Simulation summary

We ran HSE on the (010) facet of β-Lu₂Si₂O₇ (outermost layer Lu, subsurface 2 O, from the bulk band edges) and found that its E_vac − E_VBM is 6.62 eV.
We ran r²SCAN+rVV10 on C₃₀H₃₂N₆NiO₄P₂S₄ (P1̄, No. 2) and found that its NN H–C separation is 1.08 Å, its N–N nearest-neighbor distance is 1.31 Å, its NN N–C separation is 1.33 Å, its NN C–O separation is 1.35 Å, its C–C nearest-neighbor distance is 1.38 Å and its NN P–O separation is 1.61 Å.
We ran r²SCAN on VHO (F4̄3m, No. 216) and found that its E_form is -1.51 eV atom⁻¹.
We ran r²SCAN with HSE06 band edges on the Ca self-interstitial in CaGe₄O₉ (C2, No. 5) (at the chemical potential limit most favorable to the defect) (remark: further charges may be stable) and found that its defect formation energy at mid-gap is -1.34 eV.